Cu3FeZr4 [P4/mmm]; EAM (force field); volume of the conventional unit cell: 128.6 Å³; number of atoms in the cell: 8
α-Ta2C [P-3m1]; optB88-vdW; unit cell volume (3 atoms): 41.92 Å³; volume per atom: 13.97 Å³